- AlTi [#63]: MACE-MPA-0 (machine-learned potential) atomic volume 16.2 Å3/atom
- yttrium manganese indium sulfide (YMnInS3) [No. 62]: r2SCAN mean Bader effective charge Q<sub>B</sub> of Y 2.03 e, mean Bader effective charge Q<sub>B</sub> of Mn 1.14 e, mean Bader effective charge Q<sub>B</sub> of In 0.65 e, mean Bader effective charge Q<sub>B</sub> of S -1.27 e
- MoTe<sub>2</sub> monolayer supported on AuIn<sub>2</sub>(111): r²SCAN+rVV10 rigid work of separation 0.469 J/m2, monolayer–substrate separation 2.97 angstrom, contact work function 4.21 eV, E<sub>vac</sub>(with sheet) − E<sub>vac</sub>(without sheet) 0.0250 eV
- Ca2ZnTeS2 [Cmc21]: HSE06 theoretical energy band gap 3.38 eV
- PtGaTaO6 [P42nm], at 600 K: r2SCAN frequency ω at which the normalized cumulative κ<sub>L</sub> of 100 nm grains reaches 50% 87 cm-1, frequency ω at which the normalized cumulative κ<sub>L</sub> of 100 nm grains reaches 90% 233 cm-1
- AgTe<sub>2</sub>Y [#122]: PBEsol elastic modulus C<sub>33</sub> 49.38 GPa, elastic modulus C<sub>44</sub> 3.50 GPa, polycrystalline Poisson's ratio ν (Hill average) 0.459, longitudinal wave speed c<sub>L</sub> in a polycrystal 2.941 km s⁻¹, shear sound speed (polycrystalline) 0.807 km s⁻¹, elastic Debye temperature θ<sub>D</sub> 83.36 K
- BiCuPtS<sub>3</sub> [#19], sulfur monovacancy, Wyckoff site 4a, (x, y, z) = (0.24, 0.13, 0.91), atomic chemical potentials minimizing the defect formation energy: r²SCAN with HSE06 band edges charge-state 0 formation energy (E<sub>F</sub> at the VB maximum) 1.45 eV, charge-state -1 formation energy (E<sub>F</sub> at the VB maximum) 2.58 eV, charge-state -2 formation energy (E<sub>F</sub> at the VB maximum) 3.76 eV
- H<sub>6</sub>MnO<sub>16</sub>S<sub>4</sub> [#14]: HSE06 theoretical energy band gap 6.49 eV
- SSeTa, chlorine incorporated on the sulfur sublattice in a sheet, 1/12 substitution: r2SCAN substitution energy -0.81 eV
- CuNa<sub>2</sub>Sb [#194]: rev-vdW-DF2 magnetization M 0.00 μB/atom
- CoSn2F6·6H2O [P-1]: r²SCAN+U+rVV10 μ<sub>0M</sub> 0.12 T
- AlAs<sub>3</sub>Na<sub>6</sub> [#176], temperature: 300: Boltzmann equation in the hybrid HSE06 average phonon linewidth-to-frequency ratio at 300 K from the Boltzmann transport equation with HSE06 16.53 %
- Xe(100) [Fm-3m] on top of Ag<sub>3</sub>AsS<sub>3</sub>(11-20) [R3c]: r²SCAN+rVV10 work of separation W<sub>sep</sub> 0.178 J/m2, shortest interatomic distance across the interface 3.27 angstrom, interface dipole -0.405 eV
- Sc4Rh2PdAu [R-3m]: r2SCAN incompressibility 132 GPa
- Ca<sub>3</sub>O<sub>4</sub>Sr [#215]: r²SCAN+D4 atomic volume 18.5 Å3/atom
- InPS<sub>2</sub>Se<sub>2</sub> [#1], evaluated at temperature T = 300 K: r²SCAN+rVV10 median MFP of heat-carrying phonons 45 nm, median v<sub>g</sub> of heat-carrying phonons 1.9 km s⁻¹, median lifetime of heat-carrying phonons 23 ps
- CuFrPaSe<sub>3</sub> [#63]: r²SCAN+rVV10 shifted to the HSE06 gap n (E ∥ a, λ = 589 nm) 2.53, refractive index along the b axis at 589 nm 2.28, index of refraction for c-polarized light (589 nm) 2.57
- P63/mmc NiSb(10-10) on F-43m InAs(110): r²SCAN+rVV10 with HSE06 band edges (remark: this method failed a lab check: a barrier's change between two metals on one substrate) n-type Schottky barrier -0.283 eV, p-type Schottky barrier 0.574 eV
- CN<sub>2</sub>Nb<sub>2</sub>Zr [#139]: GAM density of states within about 0.2 eV of the Fermi energy 0.382 states/eV per atom
- Al<sub>8</sub>Fe<sub>4</sub>Hf [#139], at 10 GPa: PBEsol ΔV/V -5.840 %
- HfTaTi<sub>4</sub> [#12]: r2SCAN N(E<sub>F</sub>) with SOC 1.28 per eV per atom, binding energy per atom relative to free atoms (SOC included) 5.27 eV per atom
- C<sub>18</sub>H<sub>14</sub>Cl<sub>2</sub>N<sub>2</sub>Pt [#15]: r²SCAN+rVV10 H–C nearest-neighbor distance 1.08 angstrom, N–C nearest-neighbor distance 1.33 angstrom, closest C–C contact distance 1.37 angstrom, N–Pt nearest-neighbor distance 2.02 angstrom, Pt–Cl nearest-neighbor distance 2.31 angstrom
- FeNiP [#189]: r2SCAN crystal density 7.35 g/cm³, crystal binding energy relative to isolated atoms 4.62 eV per atom, DOS at E<sub>F</sub> 0.492 per eV per atom
- HgBeSe2 [I-42d]: r2SCAN electron–LO-phonon coupling constant α<sub>e</sub> 0.700, conduction-band polaron binding energy 13 meV, electron polaron mass 0.16 m₀, Fröhlich α (holes) 1.20, polaronic binding energy of a hole 23 meV